DFT results

TlDyS2 (R-3m), hole carriers / hybrid DFT (HSE06) / Seebeck coefficient at 300 K and a carrier concentration of 1e+18 cm⁻³: 365 uV/K / Seebeck coefficient at 300 K and a carrier concentration of 1e+19 cm⁻³: 179 uV/K / Seebeck coefficient at 300 K and a carrier concentration of 1e+20 cm⁻³: 54 uV/K